First-principles data

## monoclinic Ba2 O6 Ru1 Tl1 in C2/m
r²SCAN results
mean electron mass: 0.34 m_e

## tetragonal Al1 Mg3 Sn4 Sr2 in P-4m2
r²SCAN results
interband ε2 (0.5 eV): 22
interband ε2 (0.75 eV): 8.8
interband ε2 (1 eV): 8.7
interband ε2 (1.25 eV): 8.8
interband ε2 (1.5 eV): 10
interband ε2 (2 eV): 20

## hexagonal In2 Ru1 Zr6 in P-62m
r²SCAN results
lowest optical phonon at the zone centre (negative if imaginary): 72.78 cm⁻¹

## rhombohedral Co1 Si4 Ti1 in R-3m
PBEsol+DMFT results
largest lasting moment of a d shell in the paramagnet: 0.097 μB
largest instantaneous moment of a d shell: 1.627 μB
mass enhancement of the quasiparticles: 1.120

## orthorhombic Ge1 Mg2 O4 in Imma, nitrogen dopant on an oxygen site, Wyckoff position 8i (0.22, 0.25, 0.0)
r²SCAN with HSE06 band edges results
remark: further charges may be stable
emission width at 300 K (hole capture at charge -1): 0.69 eV

## Ba2AcNbO6 in R-3
r²SCAN results
quadrupole coupling size (O): 0.941 MHz
highest NQR line (O): 0.255 MHz

## genthelvite (Zn4Be3Si3O12S)
r²SCAN results
mean on site force constant (Zn): 165 N/m
mean on site force constant (Be): 265 N/m
mean on site force constant (Si): 759 N/m
mean on site force constant (O): 340 N/m
mean on site force constant (S): 153 N/m

## orthorhombic Co1 I1 In2 O8 in Cmmm
r²SCAN results
distance to the next valence band of its spin: 0.38 eV

## tetragonal Ag2 Ba1 Ge1 Si1 in I4mm
vdW-DF2 results
density of states within about 0.2 eV of the Fermi level: 0.420 states/eV per atom

## orthorhombic Ga1 Hf1 V1 in Imma
r²SCAN results
energy of formation: -0.4 eV/atom

## RbTlTiO3 in Cmcm
r²SCAN+SOC results
valence spin splitting: 0.00 meV
valence spin splitting coefficient α: 0.00 eV Å
conduction spin splitting: 0.00 meV
conduction spin splitting coefficient α: 0.00 eV Å

## Sc4GaN5 in I-4m2
vdW-DF-C09 results
hole mass (harmonic mean over directions): 1.410 m_e

## Sr2Bi2O2S3 in C2/m, F on S's site, site 4i at 0.37 0 0.29
HSE results
transition level above valence band (+1/-1): 1.43 eV
transition level below conduction band (+1/-1): 0.65 eV

## orthorhombic Cu4 Dy3 Ge4 in Immm
r²SCAN results
unscreened plasma energy of free electrons: 3.22 eV
least unscreened plasma energy over polarisations: 2.55 eV
lowest plasmon: 15.89 eV
sunlight absorbed by an opaque piece: 51 %
daylight through a 10 nm film: 28 %
width of hyperbolic range: 0.00 eV

## hexagonal Ru3 W1 in P6_3/mmc
r²SCAN results
plasma energy: 5.7 eV
root mean square Fermi speed: 0.39 ×10⁶ m/s
coupling weighted logarithmic mean phonon energy: 18 meV
coupling weighted root mean square phonon energy: 19 meV
lambda times mean square phonon energy: 330 meV²
phonon energy below which half of lambda lies: 18 meV

## trigonal As2 Sr1 Zn2 in P-3m1, iron dopant on a zinc site
r²SCAN with HSE06 band edges results
unpaired electrons (charge +1): 5
unpaired electrons (charge 0): 4
unpaired electrons (charge -1): 3